Formula	Symmetry	Method	Remark	Result
HoNiBi	F-43m	HSE06	-	carrier concentration n = p in the undoped material at 300 K 9.8e+16 cm^-3; carrier concentration n = p in the undoped material at 600 K 4.5e+18 cm^-3; carrier concentration n = p in the undoped material at 900 K 2e+19 cm^-3
Sr2Cu2O5	Pbam	r²SCAN+SOC	The undoped crystal's own electrons and holes change the coefficient by 10 μV/K or more up to 10²¹ per cm³ at 300 K, up to 10²¹ at 600 K and up to 10²¹ at 900 K, and the second set's often at heavier doping and lower temperature too. Those values, of which some even have their sign reversed, hang on the overlap, and on giving electrons and holes the same relaxation time. r2SCAN can close a real gap	carrier concentration n = p in the undoped material at 300 K 6.5e+20 cm^-3; carrier concentration n = p in the undoped material at 600 K 9e+20 cm^-3; carrier concentration n = p in the undoped material at 900 K 1.2e+21 cm^-3
Ca5 Ga2 Sb6	Pbam, #55	HSE06+SOC	-	carrier concentration n = p in the undoped material at 300 K 5.7e+16 cm^-3; carrier concentration n = p in the undoped material at 600 K 3.3e+18 cm^-3; carrier concentration n = p in the undoped material at 900 K 1.6e+19 cm^-3
MgCd4O5	I-4	HSE06+SOC	-	carrier concentration n = p in the undoped material at 900 K 4.2e+15 cm^-3
Ba2 Te3	P$\bar{1}$, #2	HSE06+SOC	-	carrier concentration n = p in the undoped material at 900 K 2.9e+16 cm^-3
TiP2	Pnma	r²SCAN+SOC	The undoped crystal's own electrons and holes change the coefficient by 10 μV/K or more up to 10²¹ per cm³ at 300 K, up to 10²¹ at 600 K and up to 10²¹ at 900 K, and the second set's often at heavier doping and lower temperature too. Those values, of which some even have their sign reversed, hang on the overlap, and on giving electrons and holes the same relaxation time. r2SCAN can close a real gap	carrier concentration n = p in the undoped material at 300 K 9.1e+20 cm^-3; carrier concentration n = p in the undoped material at 600 K 1e+21 cm^-3; carrier concentration n = p in the undoped material at 900 K 1.2e+21 cm^-3
MgHg2CdSe4	I-42m	HSE06+SOC	-	carrier concentration n = p in the undoped material at 600 K 6.1e+14 cm^-3; carrier concentration n = p in the undoped material at 900 K 3.6e+16 cm^-3